DFT results

Compound  Space group  Functional  Remark  Result
Ba2V2OSe2F2  I4/mmm  r²SCAN shifted to the HSE06 gap  -  theoretical absorption edge offset above E_g 1.38 eV; direct absorption edge (α = 10 μm⁻¹) 3.42 eV; direct absorption coefficient at 589 nm 0.00 per μm; ideal solar cell efficiency η (thickness L = 0.5 μm, direct absorption) 2.8 %
Pb2PoS  R-3m  r²SCAN+rVV10 shifted to the HSE06 gap  -  theoretical absorption edge offset above E_g 0.27 eV; direct absorption edge (α = 10 μm⁻¹) 1.52 eV; direct absorption coefficient at 589 nm 57 per μm; ideal solar cell efficiency η (thickness L = 0.5 μm, direct absorption) 18.8 %
Ba7Ir6O19  C2/m  r²SCAN shifted to the HSE06 gap  -  theoretical absorption edge offset above E_g 0.02 eV; direct absorption edge (α = 10 μm⁻¹) 1.12 eV; ideal solar cell efficiency η (thickness L = 0.5 μm, direct absorption) 32.4 %
Cu8SiSe6  Pmn21  r²SCAN shifted to the HSE06 gap  -  theoretical absorption edge offset above E_g 0.07 eV; direct absorption edge (α = 10 μm⁻¹) 2.48 eV; direct absorption coefficient at 589 nm 5.0 per μm; ideal solar cell efficiency η (thickness L = 0.5 μm, direct absorption) 30.6 %
Ba2InTiS5  Cmc21  r²SCAN+rVV10 shifted to the HSE06 gap  -  theoretical absorption edge offset above E_g 0.31 eV; direct absorption edge (α = 10 μm⁻¹) 4.03 eV; direct absorption coefficient at 589 nm 0.00 per μm; ideal solar cell efficiency η (thickness L = 0.5 μm, direct absorption) 10.1 %
Tl5I2Cl3  C2/m  r²SCAN+rVV10 shifted to the HSE06 gap  -  theoretical absorption edge offset above E_g 0.12 eV; direct absorption edge (α = 10 μm⁻¹) 3.65 eV; direct absorption coefficient at 589 nm 0.00 per μm; ideal solar cell efficiency η (thickness L = 0.5 μm, direct absorption) 6.3 %
Ag2MoCl6  P-1  r²SCAN+U+rVV10 shifted to the HSE06 gap  -  theoretical absorption edge offset above E_g 0.26 eV; direct absorption edge (α = 10 μm⁻¹) 1.97 eV; direct absorption coefficient at 589 nm 14 per μm; ideal solar cell efficiency η (thickness L = 0.5 μm, direct absorption) 24.9 %
C15H13MnNO5  P-1  r²SCAN+rVV10 shifted to the HSE06 gap  -  theoretical absorption edge offset above E_g 0.11 eV; direct absorption edge (α = 10 μm⁻¹) 2.98 eV; direct absorption coefficient at 589 nm 0.00 per μm; ideal solar cell efficiency η (thickness L = 0.5 μm, direct absorption) 8.3 %
Cs2SrThSe4  P2/m  r²SCAN+rVV10 shifted to the HSE06 gap  -  theoretical absorption edge offset above E_g 0.66 eV; direct absorption edge (α = 10 μm⁻¹) 3.56 eV; direct absorption coefficient at 589 nm 0.00 per μm; ideal solar cell efficiency η (thickness L = 0.5 μm, direct absorption) 3.0 %
NdMnAsO  P4/nmm  r²SCAN shifted to the HSE06 gap  4f levels left out  theoretical absorption edge offset above E_g 0.15 eV; direct absorption edge (α = 10 μm⁻¹) 2.52 eV; direct absorption coefficient at 589 nm 6.4 per μm; ideal solar cell efficiency η (thickness L = 0.5 μm, direct absorption) 25.0 %
Mn2Ti3Sb(PO4)6  R3  r²SCAN+U shifted to the HSE06 gap  -  theoretical absorption edge offset above E_g 0.08 eV; direct absorption edge (α = 10 μm⁻¹) 2.33 eV; direct absorption coefficient at 589 nm 0.037 per μm; ideal solar cell efficiency η (thickness L = 0.5 μm, direct absorption) 9.1 %
HoYCr2O8  F222  r²SCAN+U shifted to the HSE06 gap  4f levels left out  theoretical absorption edge offset above E_g 0.34 eV; direct absorption edge (α = 10 μm⁻¹) 2.34 eV; direct absorption coefficient at 589 nm 0.00 per μm; ideal solar cell efficiency η (thickness L = 0.5 μm, direct absorption) 9.3 %